Computed values

* Nb₂₈.₅₇O₇₁.₄₃ glass, Bi_Nb, site average: DFT-HSE06 (remark: this method missed its lab check; a learned potential made the glass) vertical level above valence band (charge -2 to -1) 0.25 eV, vertical level below conduction band (charge -2 to -1) 4.06 eV
* tetragonal V₂Ir₃Sn in P4/mmm, No. 123: DFT-HSE06 density of states within about 0.2 eV of the Fermi level 0.607 states/eV per atom
* tetragonal KAg₂PS₄ in I4̄2m, No. 121: r2SCAN + SOC undoped Seebeck coefficient (900 K) -413 μV/K
* monoclinic BiRuS in P2₁/c, No. 14: DFT-r2SCAN quadrupole coupling size (Ru) 67.2 MHz, highest NQR line (Ru) 20.0 MHz, field gradient Vzz (S) -2.51 ×10²¹ V/m², field gradient's asymmetry (S) 0.98, quadrupole coupling size (S) 4.20 MHz, highest NQR line (S) 2.42 MHz
* MgPSe₃/ZnPS₃ van der Waals heterostructure: r2SCAN+rVV10 with HSE06 band edges electron barrier from the lower sheet into the upper -0.206 eV
* monoclinic EuI₃O₉ in P2₁/c, No. 14: r2SCAN shifted to the HSE06 gap refractive index at 589 nm (along b) 2.03, refractive index at 589 nm (at 3° from c) 2.04, refractive index at 589 nm (nearly perpendicular to the bc plane) 2.19
* Al in place of Si at the interface of C49-TiSi2(131) on Si(111), 1.3×10¹⁴ per cm²: DFT-HSE06 (remark: an idealized interface; the same calculation in r2SCAN failed its lab check) electron barrier 0.79 eV, hole barrier 0.36 eV
* trigonal Hf₂(CN₂)N₂ in P3̄m1, No. 164: DFT-r2SCAN static dielectric constant 17